crystal; space group; case; method; remark; result; measured
AsGe; R3m; -; r²SCAN+rVV10; -; "first moment of the normalized phonon density of states 179 cm-1; Debye temperature from the mean phonon frequency 343 K; widest phononic band gap 66 cm-1; vibrational zero-point energy 33.3 meV/atom; constant-volume specific heat capacity at 298 K 0.314 J/(g K)"; -
La2PRh6; Fm-3m; -; DFT-r2SCAN; -; "CIELAB lightness L* 74; a* coordinate in CIELAB color space 10; colour coordinate b* 4; C* 10"; -
Dy2Ru2Sn; C2/c; (11-1)-oriented surface; DFT-r2SCAN; -; r2SCAN energy change on adsorption of N2 without dissociation -1.80 eV; -
Au3K2P2Rb; R-3m; -; r²SCAN+rVV10; -; "D_calc 6.42 g cm⁻³; energy above the lowest-energy combination of other phases -13 meV/atom; E_coh 3.21 eV/atom"; -
cubic ZnAl2O4(100) grown on monoclinic Al2O3(100); -; -; r²SCAN+rVV10; -; "interfacial work of separation 1.33 J/m^2; shortest interatomic distance across the interface 1.80 Å; potential step due to the interface dipole -0.91 eV"; -
NbZn2Zr3; P4/mmm; -; DFT-r2SCAN; -; "real part ε1 of the complex permittivity for 633 nm light 1.5; imaginary part of the relative permittivity at 633 nm 19"; -
Cd2MgS2Se; I-4m2; (001) plane strained biaxially by +1.6%; DFT-r2SCAN; -; atomic volume 25.7 Å³ per atom; -
Ga7Ti3; C2/m; -; DFT-r2SCAN; -; "mean Bader basin volume V_Bader of Ti 11.3 Å3; mean Bader basin volume V_Bader of Ga 17.2 Å3"; -
NiO6PdU; P4_2nm; -; r²SCAN+U shifted to the HSE06 gap; -; "calculated absorption onset relative to the band gap 0.09 eV; photon energy hν at the 10 per micron onset of direct absorption 2.69 eV; direct optical absorption coefficient α at λ = 589 nm 0.00 per μm; limiting efficiency of a 0.5-micrometre-thick solar cell based on the direct absorption spectrum 12.8 %"; -
BaNb2O7Rb2; C2/m; -; DFT-r2SCAN; -; "convex hull distance ΔE_hull 0.0 meV/atom; E_coh 5.88 eV/atom; D_calc 5.41 g cm⁻³"; -
HgCdSeS; R3m; -; r²SCAN+rVV10; -; "⟨q_Bader⟩(Hg) 0.46 e; ⟨q_Bader⟩(Cd) 0.91 e; ⟨q_Bader⟩(Se) -0.54 e; ⟨q_Bader⟩(S) -0.84 e"; -
MnPt5Sn; P4/mmm; -; r²SCAN with spin–orbit coupling; -; "magnetocrystalline anisotropy constant 1.94 MJ/m³; magnetocrystalline anisotropy energy 1.4 meV per magnetic atom; μ₀H_K 11 T; hardness parameter κ 3.61; upper bound on (BH)_max 37 kJ/m³; magnetic polarization J (spin only) 0.43 T"; -
Ag3AlZn2; Cmmm; -; HSE03; without LO-TO splitting; maximum zone-center phonon frequency (no LO-TO splitting) 229 cm-1; -
RbCaF3; Pm-3m; -; r²SCAN0; -; "isotropic modulus of rigidity 30.6 GPa; Young's modulus (isotropic average) 77.8 GPa; Poisson's ratio of a randomly oriented polycrystal 0.271; c11 125 GPa; c12 22.4 GPa; c13 22.4 GPa"; shear modulus 27.28 GPa (cubic perovskite, 298 K, Hill average of measured single-crystal elastic constants, ultrasonic pulse), Poisson's ratio 0.27 (perovskite, 298 K, Hill average of measured single-crystal constants, ultrasonic pulse)
GaH4Rb; F-43m; +1% (111) biaxial strain, out-of-plane dimension fixed; TASK; -; calculated direct gap Eg,dir 7.301 eV; -
MgB12H10; Imma; -; DFT-r2SCAN; -; net magnetic moment μ 0.00 μB per atom; -
Ir2MnRh; P4/mmm; -; DFT-r2SCAN; -; "bare intraband plasma frequency ħω_p 5.34 eV; Q_LSP (−ε′/ε″) at 633 nm 0.51; fraction of incident sunlight absorbed by an opaque specimen 26 %; visible transmittance T_vis at a film thickness of 10 nm 12 %; average interband ε₂ between 800 and 2500 nm 80"; -
4H-SiC(0001)–Ag3Sb interface; -; -; r²SCAN with HSE06 band edges; this method failed its lab check; "n-type Schottky barrier height 1.48 eV; p-type Schottky barrier height 1.66 eV"; -
LaNiP; P6_3/mmc; -; DFT-r2SCAN; -; "pressure derivative of the highest mode frequency 5.9 cm-1/GPa; mode gamma of the highest-energy phonon 2.33; lowest Grüneisen parameter among modes from 50 cm-1 upward 0.4; elastic bulk modulus 111 GPa"; -
CGeSi; Ima2; -; DFT-HSE06; -; calculated VBM–CBM gap 0.00 eV; -
monoclinic HfO2; P2_1/c; fluorine-sulfur pair (F(O)–S(O)); DFT-HSE06; "F_O–S_O(+7) is lower with its parts further apart; F_O–S_O(+7) may not be converged; a level of F_O–S_O may be missing"; net magnetic moment of the defect with charge +7 0 μB; -
Ni2AuGe4; R-3m; -; DFT-r2SCAN; -; "⟨q_Bader⟩(Ni) -0.27 e; ⟨q_Bader⟩(Au) -0.50 e; ⟨q_Bader⟩(Ge) 0.26 e"; -
AlBa2NdO5; P2_1; -; DFT-r2SCAN; -; "electron effective mass along b 0.51 m_0; electron effective mass along a direction 2° from [101] 0.54 m_0; effective electron mass m*e (∥ [10−1]) 0.71 m_0"; -
FeMoNaO5; C2/c; -; DFT-HSE06; -; calculated VBM–CBM gap 2.91 eV; -
AlNaSe2; C2; +2.4% [010] uniaxial strain; DFT-HSE06; -; calculated VBM–CBM gap 3.65 eV; -
AgBF4; Cmcm; -; DFT-r2SCAN; -; "m*h,∥c 4.4 m_0; m*h,a 11 m_0"; -
monoclinic BaBiO3; C2/m; -; r²SCAN with spin–orbit coupling; The undoped crystal's own electrons and holes change the coefficient by 10 μV/K or more up to 10¹⁸ per cm³ at 300 K, up to 10²⁰ at 600 K and up to 10²⁰ at 900 K, and the second set's often at heavier doping and lower temperature too. Those values, of which some even have their sign reversed, hang on the gap, and on giving electrons and holes the same relaxation time. r2SCAN usually makes a gap too narrow. HSE06 gives these bands a gap of 0.59 eV; "intrinsic thermopower along the third most conductive direction at 300 K -310 μV/K; intrinsic thermopower along the third most conductive direction at 600 K -154 μV/K; intrinsic thermopower along the third most conductive direction at 900 K -107 μV/K"; -
CoGe2MgO6; P-1; -; r²SCAN+U; -; "elastic stiffness constant C24 11.2 GPa; elastic stiffness constant C25 -2.7 GPa; elastic stiffness constant C26 -29.8 GPa; elastic stiffness constant C34 10.1 GPa; elastic stiffness constant C35 -30.7 GPa; elastic stiffness constant C36 -3.1 GPa"; -
GaInO4Zn; P2/m; silicon-vacancy pair (Si(Ga)–V(In)), ordered alloy; DFT-HSE06; Si_Ga–v_In can rearrange into a lower defect; "net magnetic moment of the defect with charge -1 1 μB; net magnetic moment of the defect with charge -2 0 μB"; -
Cd6S5Te; P1; -; DFT-PBEsol; -; mixing energy relative to CdTe and CdS in the P3121 structure 22.15 meV/atom; -
Pnma TcP3(100) on P21/m Zn3Mo2O9(001); -; -; r²SCAN+rVV10; -; "interfacial work of separation 0.997 J/m^2; shortest interatomic distance across the interface 2.26 Å; potential step due to the interface dipole 0.0319 eV"; -
Bi3Rb3Se8U; R-3m; -; DFT-HSE06; -; calculated Eg^dir 2.16 eV; -